First-principles data

formula & symmetry & functional & electron drift mobility in the PV cell [cm²/(V s)] & hole mobility μp in the solar cell [cm²/(V s)] \\
\hline
rutile SnO2 & P42/mnm & AMSET (on r2SCAN's bands) & 325.1 & 17.3 \\
InTeSe & P21/c & AMSET (on r2SCAN's bands) & 115.4 & 45.9 \\
Ga3ScS6 & R3 & AMSET (on r2SCAN's bands) & 53.5 & 14.4 \\